| crystal | space group | case | theory | remark | result |
|---|---|---|---|---|---|
| ordered CaGa0.25Al0.75 | Pmm2, orthorhombic | - | r²SCAN | - | electrons per atom (filled shells, Ga 4s) 1.4; band centre from the Fermi level (filled shells, Ga 4s) -6.06 eV; electrons per atom (filled shells, Ga 4p) 2.9; band centre from the Fermi level (filled shells, Ga 4p) -1.72 eV; electrons per atom (filled shells, Al 3p) 2.9; band centre from the Fermi level (filled shells, Al 3p) -1.71 eV |
| Cu2HgSnTe0.4S3.6 | I-42m, tetragonal | configurationally random alloy | r²SCAN+rVV10 | - | mixing energy 12.7 meV/atom; interaction parameter 0.281 eV per shared site; density 5.84 g/cm³; volume above Vegard's law -0.1 % |
| La3Ti2Ge4N11 | P4 | - | HSE06, on the structure from r²SCAN, of the electrons alone, at long wavelengths | - | birefringence in HSE06 0.019; refractive index in HSE06 2.384 |
| Cs2CuAuI6 | I4/mmm, tetragonal | - | r²SCAN+rVV10 | - | shear modulus 7.9 GPa; Young's modulus 20.3 GPa; Poisson ratio 0.28; density 5.48 g/cm³; hydrostatic bulk modulus 15.5 GPa; universal anisotropy index 0.81 |
| ScRh6Ge4 | P-6m2 | - | r²SCAN | - | formation energy -0.71 eV/atom |
| ZrCuGeSb | P4/nmm, tetragonal | - | r²SCAN | - | electrons per atom (filled shells, Ge 4p) 2.7; band centre from the Fermi level (filled shells, Ge 4p) -3.27 eV; electrons per atom (filled shells, Sb 5s) 1.5; band centre from the Fermi level (filled shells, Sb 5s) -10.44 eV; electrons per atom (filled shells, Sb 5p) 3.8; band centre from the Fermi level (filled shells, Sb 5p) -3.80 eV |
| NaCrSe2 | R-3m | - | r²SCAN | - | nearest neighbours (Cr–Se) 2.57 Å; nearest neighbours (Na–Se) 2.96 Å |
| phosphorus nitride imide (PN2H) | P212121, orthorhombic | (001) surface plane, terminated by H over N and P | r²SCAN | - | surface energy 1.56 J/m2 |
| Rb2GdGaSi4O12 | C2/c, monoclinic | - | HSE | - | calculated band gap 5.90 eV |
| C14H10CoN8O2 | C2/m, monoclinic | - | HSE | - | calculated band gap 3.84 eV |
| La2TeO6 | P212121 | - | r²SCAN | - | largest Pockels coefficient 0.94 pm/V; largest n3r 7.06 pm/V; largest n3r over the permittivity along the field 0.51 pm/V |
| FeIr2Cd3 | P4/mmm, tetragonal | - | GGA-PBEsol | not the ground state | lowest optical phonon at the zone centre (negative if imaginary) 79.47 cm⁻¹ |
| RbBF4 | Cmcm | - | r²SCAN shifted to the HSE06 gap | - | onset of direct absorption at 1 per μm 10.56 eV; calculated onset above band gap 0.79 eV; onset of direct absorption at 10 per μm 11.09 eV; direct absorption at 589 nm 0.00 per μm; efficiency of an ideal solar cell 0.5 μm thick by direct absorption 0.0 % |
| LaCuMgTe3 | P21/m, monoclinic | - | r²SCAN+rVV10 | without LO-TO splitting | highest zone-center phonon frequency 227 cm-1 |
| ZrCo4Si2 | P42/mnm | - | r²SCAN | - | plasma frequency 3.29 eV; rms Fermi velocity 2.68 ×10⁵ m/s; resistivity times mean free path 14.6 ×10⁻¹⁶ Ω m²; lowest plasma frequency 3.26 eV; highest plasma frequency 3.35 eV; resistivity times mean free path along best axis 14.5 ×10⁻¹⁶ Ω m² |
| LiBa5GaN3F5 | Pnma, orthorhombic | - | r²SCAN | - | mean Bader charge (Li) 0.91 e; mean Bader charge (Ba) 1.51 e; mean Bader charge (Ga) 1.15 e; mean Bader charge (N) -1.74 e; mean Bader charge (F) -0.88 e |
| hafnium aluminum zirconium oxide glass (Al/(Hf+Al+Zr) = 0.22, Zr/(Hf+Al+Zr) = 0.08) | - | - | r²SCAN+rVV10 | a learned potential made the glass | density 8.011 g/cm³; Young's modulus 148 GPa; mean coordination of the cations 5.98; mean bond length 2.052 Å; formation energy -3.61 eV/atom |
| TaHS2 | R3m, rhombohedral | - | r²SCAN+rVV10 | - | exfoliation energy 20.7 meV/Å²; exfoliation energy 50 meV/atom; layer ionisation energy 6.94 eV |
| Nb3VTe8 | P-6m2 | - | r²SCAN+rVV10 | - | nearest neighbours (V–Te) 2.72 Å; nearest neighbours (Nb–Te) 2.80 Å |
| In3AlN3P | P3m1 | (11-20) surface, 8.9 Å film | r²SCAN | - | surface electron affinity 4.44 eV |
| Li2MgBr4 | Cmmm, orthorhombic | substitutional aluminum impurity at the magnesium site, under the most favorable growth conditions for the defect | r²SCAN with HSE06 band edges | further charges may be stable | formation energy with Fermi level in mid gap 0.27 eV |
| NbAu2 | I4/mmm | - | HSE | - | density of states within about 0.2 eV of the Fermi level 0.472 states/eV per atom; mean Fermi velocity 5.024 10⁵ m/s |
| Hf6FeAl2 | P-62m, hexagonal | - | r²SCAN | - | field gradient Vzz (Fe) 8.58 ×10²¹ V/m²; field gradient's asymmetry (Fe) 0.00; field gradient Vzz (Al) 3.06 ×10²¹ V/m²; field gradient's asymmetry (Al) 0.01; quadrupole coupling size (Al) 10.9 MHz; highest NQR line (Al) 3.26 MHz |
| Pb3S2I2 | - | (110) slab, slab thickness of about 12 Å, indexed in the ordered cell, Pb atoms nearest the surface replaced with Ge | HSEsol | - | electron affinity 3.77 eV |
| amorphous TaYO4–4H-SiC interface | - | - | r²SCAN with hybrid band edges | a learned potential made the glass; this method failed a lab check: barrier for electrons | electron barrier 0.308 eV |
| Fm-3m NaI(110) on Cmc21 HfGeTe4(010) | - | - | r²SCAN+rVV10 | - | work of separation 0.161 J/m²; shortest distance across 3.14 Å; interface dipole -0.0745 eV |
| YFeNiGe2 | I-4m2, tetragonal | - | r²SCAN | - | shear modulus 55.2 GPa; Young's modulus 143 GPa; Poisson ratio 0.30; density 7.10 g/cm³; hydrostatic bulk modulus 117 GPa; universal anisotropy index 0.16 |
| Sr0.5Pb0.5Sn0.25Ti0.75O3/SrSnO3 on SrSnO3(001) | - | - | a dielectric-dependent hybrid + SOC | this method failed a lab check: barrier for electrons | electron barrier from the first layer into the second -0.029 eV |
| Y6Sb2AsTe3 | C2/m, monoclinic | - | r²SCAN+rVV10 | - | unscreened plasma energy of free electrons 3.08 eV; least unscreened plasma energy over polarisations 2.67 eV; lowest plasmon 1.43 eV; width of clear window above plasmon 0.00 eV; sunlight absorbed by an opaque piece 60 %; daylight through a 10 nm film 55 % |
| C14H13Cl2NO4 | P-1 | - | r²SCAN+rVV10 | - | electron density of states mass 8.2 m_e; effective density of conduction states at 300 K 5.9e+20 per cm³; distance to the next conduction band 0.00 eV; hole mass 19 m_e; hole density of states mass 12 m_e; effective density of valence states at 300 K 1.1e+21 per cm³ |
| HfCo2Ag | P4/mmm, tetragonal | - | BEEF-vdW | - | net magnetic moment 0.21 μB/atom |
| Ca3Ce2HfN6 | C2/m, monoclinic | - | r²SCAN shifted to the HSE06 gap | - | refractive index at long wavelengths 2.76; electronic permittivity 7.61; refractive index at 589 nm 3.24; birefringence at long wavelengths 0.261; birefringence at 589 nm 0.499; onset of direct absorption at 1 per μm 2.24 eV |